Calculated properties

Formula  Symmetry  Method  Result
Cu2Li3O6Sb  C2/m  PET-OMat-S (machine-learned potential)  volume of the conventional unit cell 241.6 Å³; number of atoms in the cell 24
niningerite (MgS)  -  r2SCAN+D3(BJ)  volume of the unit cell (Z = 4) 137.4 Å³; volume per atom 17.17 Å³
Al4CuNa2PtSi2  I4/mmm  r2SCAN  volume of the unit cell 353.6 Å³; number of atoms in the cell 20; volume per atom 17.68 Å³
BInN2  I-42d  PBE  unit cell volume 157.0 Å³; number of formula units Z 4
NbS2Se2Te2W2  P3m1  rev-vdW-DF2  conventional cell volume (9 atoms) 197.4 Å³; volume per atom 21.94 Å³
C6TaTi5  P-3m1  PET-OMat-S (machine-learned potential)  unit cell volume 124.7 Å³; number of formula units Z 1
LiO2Sc  Pnma  r2SCAN+rVV10  cell volume V (Z = 4) 160.3 Å³
CdPb3Te4  Cmmm  LDA  unit-cell volume 496.9 Å³; number of atoms in the cell 16
PbO  P4/nmm  PBE0  cell volume V (Z = 2) 88.52 Å³
Bi3I4SbTe4  P3m1  rVV10  volume of the unit cell 463.6 Å³; number of formula units Z 1
Cs2PtCl3F3  Fmm2  optB88-vdW  conventional cell volume (Z = 4) 900.8 Å³
AlHf2Zn  P4/mmm  r2SCAN  unit-cell volume 72.44 Å³; number of formula units Z 1